Computed values

HSE06 + spin-orbit coupling run on CsSb2S4 (P-1) finished: electrical conductivity per relaxation time σ/τ of the undoped material at 900 K = 5.1e-05 ×10¹⁸ per Ω m s
r²SCAN shifted to the HSE06 gap run on paraelectric dipotassium selenate finished: real part of the refractive index for E ∥ a at 589 nm = 1.62, refractive index for 589 nm light polarised parallel to the b-axis = 1.61, n (E ∥ c, λ = 589 nm) = 1.61 [experimental value: refractive index 1.539 (at 589 nm, middle principal value), refractive index 1.5446 (at 589 nm, greatest principal value)]
r2SCAN meta-GGA run on ordered Sn₀.₅Ge₀.₅Te (P4/mmm, tetragonal) finished: bulk elastic modulus = 47 GPa
r2SCAN meta-GGA run on beryllium telluride (F-43m, cubic) finished: heat capacity per unit mass at constant volume and 298 K = 0.303 J/(g K)
DFT (PBEsol) run on Fe5Co3Pt2 (P4/mmm), (101) surface, 10.8 Å film finished: average nearest-neighbor distance = 2.426 Å, slab thickness between the outermost nuclei = 10.44 Å, shortest interatomic distance = 2.322 Å
r2SCAN meta-GGA run on B₂CaO₆Pd (R-3, rhombohedral), evaluated at temperature T = 600 K finished: lattice thermal conductivity κ_L in the a direction = 8.3 W/(m·K), lattice thermal conductivity along the b axis = 8.3 W/(m·K), c-axis lattice thermal conductivity = 3.9 W/(m·K)
HSE06 hybrid DFT run on layered lithium iron dioxide (R-3m, rhombohedral) finished: max abs(m) in Fe atomic spheres = 4.04 μB, max abs(m) in O atomic spheres = 0.33 μB [experimental value: LiFeO2 (tetragonal, I41/amd): ordered moment 4.5 μB (for Fe, 77 K)]
r2SCAN meta-GGA run on CaY3In4 (R-3m) finished: 4d orbital population per Y atom (occupied states) = 2.1, E_F-referenced center of mass of the occupied Y 4d partial DOS = -2.09 eV, 5s orbital population per In atom (occupied states) = 1.3, E_F-referenced center of mass of the occupied In 5s partial DOS = -5.85 eV, 5p orbital population per In atom (occupied states) = 2.3, E_F-referenced center of mass of the occupied In 5p partial DOS = -2.17 eV